Tl2Sn2Se3 (space group C2/m) by HSE -> computed direct gap E_g^dir 0.62 eV, bandgap calculated with spin–orbit coupling (SOC) 0.08 eV, computed spin-orbit-corrected direct band-gap energy 0.51 eV
Ag₅Au₂In₅(SO₄)₁₂ (space group P1̄) by HSE -> computed direct gap E_g^dir 2.44 eV, bandgap calculated with spin–orbit coupling (SOC) 2.26 eV, crystallographic density D_x 3.98 g cm⁻³
BeCN₂ (space group I4̄m2) by HSE -> computed direct gap E_g^dir 5.51 eV, bandgap calculated with spin–orbit coupling (SOC) 5.00 eV
RbCdInCl₆ (space group P312) by HSE -> computed direct gap E_g^dir 5.07 eV, bandgap calculated with spin–orbit coupling (SOC) 5.04 eV
marcasite-type ruthenium diarsenide (space group Pnnm) by r2SCAN+rVV10 -> computed direct gap E_g^dir 0.95 eV
Li3BiMnO6 (space group C2) by HSE -> computed direct gap E_g^dir 3.66 eV, bandgap calculated with spin–orbit coupling (SOC) 3.62 eV
HfSnTe3 (space group Pnma) by HSE -> computed direct gap E_g^dir 0.74 eV, bandgap calculated with spin–orbit coupling (SOC) 0.47 eV, computed spin-orbit-corrected direct band-gap energy 0.49 eV
monoclinic indium germanate by r2SCANh -> computed direct gap E_g^dir 3.72 eV, crystallographic density D_x 5.72 g cm⁻³, energy above the lowest-energy combination of other phases -9 meV/atom; vs lab value: band gap 4.43 eV